DFT results

crystal	symmetry	method	result
Ag2(SO4)F	No. 5	r²SCAN+rVV10	states at the Fermi level per eV per atom of its element (Ag 4d) 1.34; states at the Fermi level per eV per atom of its element (S 3p) 0.016; states at the Fermi level per eV per atom of its element (O 2p) 0.36; states at the Fermi level per eV per atom of its element (F 2p) 0.69
Ba2PtGe	No. 160	r²SCAN+rVV10	states at the Fermi level per eV per atom of its element (Ba 5d) 0.52; states at the Fermi level per eV per atom of its element (Pt 5d) 0.28; states at the Fermi level per eV per atom of its element (Ge 4s) 0.028; states at the Fermi level per eV per atom of its element (Ge 4p) 0.63
La5PdAg2	No. 55	r2SCAN	states at the Fermi level per eV per atom of its element (La 5d) 1.29; states at the Fermi level per eV per atom of its element (La 4f) 0.13; states at the Fermi level per eV per atom of its element (Pd 4d) 0.20; states at the Fermi level per eV per atom of its element (Ag 4d) 0.066
CeNi2P2	No. 139	r2SCAN	states at the Fermi level per eV per atom of its element (Ce 5d) 0.26; states at the Fermi level per eV per atom of its element (Ce 4f) 0.97; states at the Fermi level per eV per atom of its element (Ni 3d) 0.33; states at the Fermi level per eV per atom of its element (P 3p) 0.16
Sr2Bi3	Immm	r²SCAN+rVV10	states at the Fermi level per eV per atom of its element (Sr 4d) 0.23; states at the Fermi level per eV per atom of its element (Bi 6s) 0.035; states at the Fermi level per eV per atom of its element (Bi 6p) 0.57
Sc8Ni2Au	C2/m	r2SCAN	states at the Fermi level per eV per atom of its element (Sc 3d) 0.77; states at the Fermi level per eV per atom of its element (Ni 3d) 0.25; states at the Fermi level per eV per atom of its element (Au 5d) 0.065
LaTaB4	No. 191	r2SCAN	states at the Fermi level per eV per atom of its element (La 5d) 0.30; states at the Fermi level per eV per atom of its element (La 4f) 0.094; states at the Fermi level per eV per atom of its element (Ta 5d) 0.25; states at the Fermi level per eV per atom of its element (B 2p) 0.045
V6W5Mo	No. 71	r2SCAN	states at the Fermi level per eV per atom of its element (V 3d) 0.77; states at the Fermi level per eV per atom of its element (W 5d) 0.59; states at the Fermi level per eV per atom of its element (Mo 4d) 0.54
SrMnAl9	P63/mmc	r2SCAN	states at the Fermi level per eV per atom of its element (Sr 4d) 0.17; states at the Fermi level per eV per atom of its element (Mn 3d) 0.83; states at the Fermi level per eV per atom of its element (Al 3p) 0.26
SnSbTe3	No. 11	r²SCAN+rVV10	states at the Fermi level per eV per atom of its element (Sn 5s) 0.36; states at the Fermi level per eV per atom of its element (Sn 5p) 0.087; states at the Fermi level per eV per atom of its element (Sb 5s) 0.11; states at the Fermi level per eV per atom of its element (Sb 5p) 0.12; states at the Fermi level per eV per atom of its element (Te 5s) 0.009; states at the Fermi level per eV per atom of its element (Te 5p) 0.52
La3GaN	No. 74	r²SCAN+rVV10	states at the Fermi level per eV per atom of its element (La 5d) 0.60; states at the Fermi level per eV per atom of its element (La 4f) 0.060; states at the Fermi level per eV per atom of its element (Ga 4s) 0.003; states at the Fermi level per eV per atom of its element (Ga 4p) 0.26; states at the Fermi level per eV per atom of its element (N 2p) 0.036
ScZrInAl	P4mm	r2SCAN	states at the Fermi level per eV per atom of its element (Sc 3d) 1.08; states at the Fermi level per eV per atom of its element (Zr 4d) 1.06; states at the Fermi level per eV per atom of its element (In 5s) 0.013; states at the Fermi level per eV per atom of its element (In 5p) 0.26; states at the Fermi level per eV per atom of its element (Al 3p) 0.20